Cs3Rb2AuBi2 (space group R-3m) by DFT-PBEsol => energy of formation -0.42 eV per atom
Y3AgO6 (space group P-1), free carriers (electrons) by HSE06 + SOC => highest power factor over relaxation time (300 K) 7.2 ×10¹⁰ W/(m K² s), highest power factor over relaxation time (600 K) 16 ×10¹⁰ W/(m K² s), highest power factor over relaxation time (900 K) 20 ×10¹⁰ W/(m K² s)
ScZn on Si(111) by r2SCAN with HSE06 band edges (remark: this method failed its lab check) => electron barrier 0.20 eV, hole barrier 0.92 eV
(Ga0.875As0.125)2O3 (space group C2/m), random solid solution by hybrid DFT (HSE06) => calculated band gap with spin-orbit coupling 2.79 eV
BaTi5O11 (space group P21/c), F on O's site, site 4e at 0.21 0.57 0.67 by hybrid DFT (HSE06) (remark: further charges may be stable) => emission width at 300 K (hole capture at charge 0) 0.75 eV
LiRh (space group P-6m2) by MACE-MPA-0 (machine-learned potential) => lowest optical phonon at the zone centre (negative if imaginary) 148.6 cm⁻¹
Sn2SeCl2 (space group R-3m), 119Sn Mössbauer spectrum by r2SCAN+rVV10 => isomer shift against CaSnO3 or SnO2 (Sn) 4.10 mm/s, quadrupole splitting (Sn) -0.10 mm/s, field gradient Vzz (Sn) 1.19 ×10²¹ V/m², field gradient's asymmetry (Sn) 0.00
Sr2Rh2Zn (space group Immm) by DFT (r2SCAN) => permittivity at 633 nm (ε1) -0.03, permittivity at 633 nm (ε2) 13